Crystal, Space group, Functional, Result
Ti6CN2, P42/mnm, r²SCAN, rms displacement along one axis at 0 K (Ti) 0.039 Å; rms displacement along one axis at 0 K (C) 0.052 Å; rms displacement along one axis at 0 K (N) 0.050 Å
murdochite-type Ni6MnO8, Fm-3m, r2SCAN+U, rms displacement along one axis at 0 K (Ni) 0.038 Å; rms displacement along one axis at 0 K (Mn) 0.034 Å; rms displacement along one axis at 0 K (O) 0.051 Å
Ca2MnRhO6, P21/m, r2SCAN+U, rms displacement along one axis at 0 K (Ca) 0.047 Å; rms displacement along one axis at 0 K (Mn) 0.035 Å; rms displacement along one axis at 0 K (Rh) 0.029 Å; rms displacement along one axis at 0 K (O) 0.056 Å
Cs2NaMnF6, I4/mmm, r2SCAN+U, rms displacement along one axis at 0 K (Cs) 0.043 Å; rms displacement along one axis at 0 K (Na) 0.071 Å; rms displacement along one axis at 0 K (Mn) 0.042 Å; rms displacement along one axis at 0 K (F) 0.068 Å